{"compound": "Al2 Sc3 Zn3", "space_group": "Cmcm", "method": "r2SCAN", "n(Sc 3d) per atom summed over filled states": 2.0, "occupied Sc 3d band center relative to the Fermi level [eV]": -1.40, "n(Zn 3d) per atom summed over filled states": 9.9, "occupied Zn 3d band center relative to the Fermi level [eV]": -7.44, "n(Al 3p) per atom summed over filled states": 3.1, "occupied Al 3p band center relative to the Fermi level [eV]": -2.67}
{"compound": "Sr2CaPd4As3", "space_group": "P-4m2", "method": "r2SCAN", "n(Pd 4d) per atom summed over filled states": 9.4, "occupied Pd 4d band center relative to the Fermi level [eV]": -3.13, "n(As 4s) per atom summed over filled states": 1.7, "occupied As 4s band center relative to the Fermi level [eV]": -11.28, "n(As 4p) per atom summed over filled states": 4.1, "occupied As 4p band center relative to the Fermi level [eV]": -3.25}
{"compound": "Cu1 La1 Mg1", "space_group": "P6̄2m", "method": "r2SCAN", "n(La 5d) per atom summed over filled states": 2.6, "occupied La 5d band center relative to the Fermi level [eV]": -1.67, "n(La 4f) per atom summed over filled states": 0.2, "occupied La 4f band center relative to the Fermi level [eV]": -1.17, "n(Cu 3d) per atom summed over filled states": 9.7, "occupied Cu 3d band center relative to the Fermi level [eV]": -3.18}
{"compound": "uranium oxide tribromide", "space_group": "P4₂/mnm", "method": "r²SCAN+rVV10", "n(Br 4p) per atom summed over filled states": 5.1, "band center ε_4p − E_VBM of occupied Br states [eV]": -1.69}
{"compound": "C₂₂H₃₂NiO₄P₂S₄", "space_group": "P1̄", "method": "r²SCAN+rVV10", "n(P 3p) per atom summed over filled states": 1.7, "band center ε_3p − E_VBM of occupied P states [eV]": -6.14, "n(O 2p) per atom summed over filled states": 4.4, "band center ε_2p − E_VBM of occupied O states [eV]": -5.43, "n(S 3p) per atom summed over filled states": 4.5, "band center ε_3p − E_VBM of occupied S states [eV]": -2.97}
{"compound": "C₉H₄Ag₂N₂O₃", "space_group": "C2/c", "method": "r²SCAN+rVV10", "n(N 2p) per atom summed over filled states": 2.7, "band center ε_2p − E_VBM of occupied N states [eV]": -6.00, "n(H 1s) per atom summed over filled states": 0.7, "band center ε_1s − E_VBM of occupied H states [eV]": -6.25}
{"compound": "CaLa2Pt4Ga3", "space_group": "P-4m2", "method": "r2SCAN", "n(Ga 4s) per atom summed over filled states": 1.3, "occupied Ga 4s band center relative to the Fermi level [eV]": -6.77, "n(Ga 4p) per atom summed over filled states": 2.3, "occupied Ga 4p band center relative to the Fermi level [eV]": -3.00}
{"compound": "Nb2 Se9", "space_group": "P1̄", "method": "r²SCAN+rVV10", "n(Nb 4d) per atom summed over filled states": 4.1, "band center ε_4d − E_VBM of occupied Nb states [eV]": -2.70, "n(Se 4p) per atom summed over filled states": 4.2, "band center ε_4p − E_VBM of occupied Se states [eV]": -3.36}
{"compound": "Bi1 Pt1 Sr1", "space_group": "Pnma", "method": "r²SCAN+rVV10", "n(Pt 5d) per atom summed over filled states": 9.3, "occupied Pt 5d band center relative to the Fermi level [eV]": -2.89, "n(Bi 6s) per atom summed over filled states": 1.8, "occupied Bi 6s band center relative to the Fermi level [eV]": -11.29, "n(Bi 6p) per atom summed over filled states": 3.8, "occupied Bi 6p band center relative to the Fermi level [eV]": -3.02}
{"compound": "Cr1 Fe1 Rh14", "space_group": "P4/mmm", "method": "r2SCAN", "n(Cr 3d) per atom summed over filled states": 4.9, "occupied Cr 3d band center relative to the Fermi level [eV]": -2.27, "n(Fe 3d) per atom summed over filled states": 6.4, "occupied Fe 3d band center relative to the Fermi level [eV]": -3.68, "n(Rh 4d) per atom summed over filled states": 8.2, "occupied Rh 4d band center relative to the Fermi level [eV]": -3.06}
{"compound": "Ba3ZnIn2", "space_group": "Cmmm", "method": "r2SCAN", "n(Ba 5p) per atom summed over filled states": 6.0, "occupied Ba 5p band center relative to the Fermi level [eV]": -14.13, "n(Zn 3d) per atom summed over filled states": 10, "occupied Zn 3d band center relative to the Fermi level [eV]": -7.34, "n(In 5s) per atom summed over filled states": 1.7, "occupied In 5s band center relative to the Fermi level [eV]": -5.01}
{"compound": "Pt1 Rh5 Ta6", "space_group": "Immm", "method": "r2SCAN", "n(Ta 5d) per atom summed over filled states": 3.9, "occupied Ta 5d band center relative to the Fermi level [eV]": -2.65, "n(Rh 4d) per atom summed over filled states": 8.2, "occupied Rh 4d band center relative to the Fermi level [eV]": -3.14, "n(Pt 5d) per atom summed over filled states": 8.8, "occupied Pt 5d band center relative to the Fermi level [eV]": -4.33}
{"compound": "CaAcPuO6", "space_group": "P-31c", "method": "r²SCAN+U", "n(Pu 5f) per atom summed over filled states": 4.7, "band center ε_5f − E_VBM of occupied Pu states [eV]": -1.82, "n(O 2p) per atom summed over filled states": 4.6, "band center ε_2p − E_VBM of occupied O states [eV]": -1.87}
{"compound": "C1 Rh6 Y2", "space_group": "Fm3̄m", "method": "r2SCAN", "n(Y 4d) per atom summed over filled states": 2.1, "occupied Y 4d band center relative to the Fermi level [eV]": -2.64, "n(Rh 4d) per atom summed over filled states": 8.2, "occupied Rh 4d band center relative to the Fermi level [eV]": -2.49, "n(C 2p) per atom summed over filled states": 3.1, "occupied C 2p band center relative to the Fermi level [eV]": -5.67}
{"compound": "Ga3 Pd1 Sr1", "space_group": "I4mm", "method": "r2SCAN", "n(Pd 4d) per atom summed over filled states": 9.3, "occupied Pd 4d band center relative to the Fermi level [eV]": -3.38, "n(Ga 4s) per atom summed over filled states": 1.2, "occupied Ga 4s band center relative to the Fermi level [eV]": -6.19, "n(Ga 4p) per atom summed over filled states": 2.2, "occupied Ga 4p band center relative to the Fermi level [eV]": -2.89}
{"compound": "Ca2 La3 O14 Sb3", "space_group": "R3̄m", "method": "r2SCAN", "n(Sb 5p) per atom summed over filled states": 1.1, "band center ε_5p − E_VBM of occupied Sb states [eV]": -4.07, "n(O 2p) per atom summed over filled states": 5.0, "band center ε_2p − E_VBM of occupied O states [eV]": -1.59}